Simulation summary

| formula | space group | method | remark | result |
|---|---|---|---|---|
| GaCoIr<sub>2</sub> | Fm-3m, No. 225 | r2SCAN, with independent particles | - | imaginary part of the film's refractive index at 193 nm 1.66; film refractive index at 193 nm 1.96; film thickness required to reach an optical density of 3 at 193 nm 64 nm |
| Sr<sub>6</sub>Sb<sub>2</sub>PS | P2<sub>1</sub>/c, No. 14 | r2SCAN+rVV10 | - | volume 35.1 Å3/atom |
| CaBaS<sub>2</sub>O<sub>8</sub> | R-3, No. 148 | r2SCAN meta-GGA | without LO-TO splitting | highest Γ-point phonon frequency 1168 cm⁻¹ |
| Cu<sub>2</sub>Na<sub>3</sub>KP<sub>2</sub> | Pm, No. 6 | r2SCAN meta-GGA | - | average QTAIM atomic volume of K 20.1 Å³; average QTAIM atomic volume of Na 10.6 Å³; average QTAIM atomic volume of Cu 21.7 Å³; average QTAIM atomic volume of P 37.2 Å³ |